Computed values

Within r²SCAN, the 193Ir Mössbauer resonance in IrNiLa2O6 in P-1, No. 2 is found to have an isomer shift against Ir metal (Ir) of -1.03 mm/s.
The 193Ir Mössbauer spectrum of Ca2IrPtSn4 in Amm2 was studied in r²SCAN, where its isomer shift against Ir metal (Ir) equals -0.38 mm/s.
The 193Ir Mössbauer spectrum of CaMgIr4 in F-43m was studied in r²SCAN, where its isomer shift against Ir metal (Ir) equals 1.17 mm/s.
Within r²SCAN, the 193Ir Mössbauer spectrum of LaYIr2Al in Imm2 is found to have an isomer shift against Ir metal (Ir) of 1.39 mm/s.
The 193Ir Mössbauer resonance in Ir4NiCo4 in I4/mmm, No. 139 was studied in r²SCAN, where its isomer shift against Ir metal (Ir) equals 0.86 mm/s.
The 193Ir Mössbauer spectrum of MgRh6Ir in Fm-3m was studied in r²SCAN, where its isomer shift against Ir metal (Ir) equals 0.90 mm/s and its quadrupole splitting (Ir) equals 0.00 mm/s.
The 193Ir Mössbauer resonance in Ir4LaGe2 in P42/mnm, No. 136 was studied in r²SCAN, where its isomer shift against Ir metal (Ir) equals -0.46 mm/s.
The 193Ir Mössbauer resonance in IrRuP in F-43m, No. 216 was studied in r²SCAN, where its isomer shift against Ir metal (Ir) equals -0.61 mm/s and its quadrupole splitting (Ir) equals 0.00 mm/s.